Calculated properties

K2OsO4 (potassium osmate) [#55]; r2SCAN+rVV10; unit-cell volume: 207.5 Å³; number of formula units Z: 2